First-principles data

Within SCAN+rVV10, BeSe2 (Pnnm) is found to have a volume of the unit cell of 105.5 Å³ and a number of atoms in the cell of 6.
Within SevenNet-0 (machine-learned potential), Sb$_4$N$_6$S (#58) is found to have a unit cell volume (Z = 2) of 473.7 Å³ and a volume per atom of 21.53 Å³.
Cd2MnTe3 (Cm) was studied in PET-OMat-S (machine-learned potential), where its volume of the conventional unit cell equals 418.1 Å³ and its number of atoms in the cell equals 12.
Ru$_2$CuAl (#123) was studied in r2SCAN-L, where its cell volume V (Z = 1) equals 52.37 Å³.
Within r²SCAN, CsLi$_2$TlI$_4$ (#115) is found to have a unit cell volume of 305.0 Å³, a number of atoms in the cell of 8 and a volume per atom of 38.12 Å³.
Ti$_4$GaSi (#97) was studied in HSEsol+SOC, where its unit cell volume equals 185.6 Å³, its number of formula units Z equals 2 and its volume per atom equals 15.46 Å³.
Within r²SCAN, Sc$_7$Os$_2$Te$_2$ (#44) is found to have a unit-cell volume (Z = 2) of 485.8 Å³.
LiCuClBr (#156) was studied in PET-OMAD-S (machine-learned potential), where its unit cell volume (4 atoms) equals 83.13 Å³.
Within GGA-PBEsol, Cs$_4$V$_2$S$_5$ (#8) is found to have a unit cell volume (Z = 2) of 874.9 Å³ and a volume per atom of 39.77 Å³.
Within r²SCAN, NdErFe$_{17}$ (#160) is found to have a unit-cell volume (hexagonal axes, 57 atoms) of 788.3 Å³.
Within r2SCAN+rVV10, MoCd$_8$As$_{15}$ (#1) is found to have a volume of the conventional unit cell of 591.4 Å³, a number of atoms in the cell of 24 and a volume per atom of 24.64 Å³.
CaPtGa$_6$ (#123) was studied in GGA-PBEsol, where its unit cell volume (Z = 1) equals 150.5 Å³.
Within r²SCAN, AgCu$_4$NiSn$_2$ (#25) is found to have a cell volume V of 116.9 Å³ and a number of atoms in the cell of 8.
L10 AuCu (P4/mmm) was studied in GGA-PBEsol, where its unit cell volume equals 28.43 Å³ and its number of atoms in the cell equals 2.
Within DFT-LDA, Sc$_2$S$_3$ (scandium(III) sulfide) (#167) is found to have a unit cell volume (hexagonal axes) of 601.0 Å³, a number of formula units Z of 6 and a volume per atom of 20.03 Å³.
W (tungsten) (#229) was studied in PW91, where its cell volume V equals 32.48 Å³, its number of atoms in the cell equals 2 and its volume per atom equals 16.24 Å³.